Q: What does r²SCAN+D4 give for rhombohedral LiCa2AgBr6 (lithium calcium silver bromide) [#146] (on the lattice of LiCa2AgCl6)?
A: The wavenumber of the lowest-lying optical phonon at the Brillouin zone centre (negative if imaginary) is 49.67 1/cm, the ε∞ (isotropic average) is 3.717, the n_avg (long-wavelength limit, mean over directions) is 1.928 and the optical anisotropy Δn (ne − no) is -0.003.

Q: What does r2SCAN meta-GGA give for epsilon1-Cu3Ge [Pmmn]?
A: The mean force-constant self-term for Cu is 85 N/m and the mean force-constant self-term for Ge is 111 N/m.

Task: estimate the r2SCAN meta-GGA result for trigonal La2Au4SnSb (lanthanum gold tin antimonide) [#164].
Answer: Drude plasma frequency 3.54 eV, root mean square (RMS) electron velocity on the Fermi surface 5.57 ×10⁵ m/s, λ × ρ0 23.1 ×10⁻¹⁶ Ω m², plasma frequency along the direction where it is lowest 2.86 eV, ωp,max 3.84 eV and resistivity scaling figure of merit ρλ for the best axis 19.7 ×10⁻¹⁶ Ω m²

Q: What does PBEsol+DMFT give for tetragonal Cr2FeGaN (chromium iron gallium nitride) [#123] (+2.4% biaxial strain in the (001) plane, other dimensions held)?
A: The computed VBM–CBM gap is 0.00 eV.

Task: estimate the r²SCAN+rVV10 result for tetragonal Hg3BeTe4 (mercury beryllium telluride) [#121].
Answer: mercury 5d occupation number per atom 10, DOS-weighted average of E − E_VBM over occupied Hg 5d states -7.02 eV, tellurium 5s occupation number per atom 1.8, DOS-weighted average of E − E_VBM over occupied Te 5s states -11.34 eV, tellurium 5p occupation number per atom 4.7 and DOS-weighted average of E − E_VBM over occupied Te 5p states -2.56 eV

Task: estimate the OFR2 result for tetragonal GeSi2C2Sn [#119].
Answer: electronic DOS in a window of about ±0.2 eV centered on the Fermi energy 0.101 states/eV per atom

Task: estimate the r²SCAN+rVV10 result for trigonal Th2AsI2 [#164].
Answer: main component Vzz of the EFG tensor at Th -1.53 ×10²¹ V/m², thorium electric field gradient (EFG) asymmetry parameter 0.00, magnitude of the Th quadrupole coupling constant 115 MHz, maximum thorium nuclear quadrupole resonance (NQR) frequency 34.6 MHz, main component Vzz of the EFG tensor at As 2.98 ×10²¹ V/m² and arsenic electric field gradient (EFG) asymmetry parameter 0.00

Task: estimate the PBEsol+D3(BJ) result for tetragonal BeCd3Se4 (beryllium cadmium selenide) [#121].
Answer: electron effective mass m* 0.11 m₀

Q: What does HSE06 + spin-orbit coupling give for hole carriers in trigonal MgZnSeS [#156]?
A: The absolute Seebeck coefficient S(T = 300 K) at doping level N = 1e+18 cm⁻³ is 501 μV/K, the absolute Seebeck coefficient S(T = 300 K) at doping level N = 1e+19 cm⁻³ is 307 μV/K, the absolute Seebeck coefficient S(T = 300 K) at doping level N = 1e+20 cm⁻³ is 144 μV/K and the absolute Seebeck coefficient S(T = 300 K) at doping level N = 1e+21 cm⁻³ is 57 μV/K.

Q: What does r2SCAN meta-GGA give for monoclinic SrLi2Y3S6 (strontium lithium yttrium sulfide) [#12]?
A: The mean atomic volume is 22.0 A^3/atom.

Task: estimate the PET-OMAD-S+D3(BJ) (machine-learned potential) result for tetragonal In4SiCS2 [#121].
Answer: polycrystalline shear modulus in the Voigt-Reuss-Hill approximation 32.31 GPa, Hill-averaged Young's modulus 83.73 GPa, max. Γ phonon freq. (computed cell) 586.3 1/cm, excess enthalpy over a mechanical mixture of P-4m2 In2CS and P-4m2 In2SiS 4.599 meV atom⁻¹, VRH Poisson's ratio 0.296 and vL (polycrystal) 4.668 km s⁻¹

Task: estimate the r2SCAN meta-GGA result for AuInO2 [R-3m] (at 600 K).
Answer: third-order force as a percentage of the second-order force for classical thermal displacements 27, percent 4-phonon contribution to τ⁻¹ of heat-carrying phonons 23 and coherences' conductivity κC as a percentage of total lattice thermal conductivity 1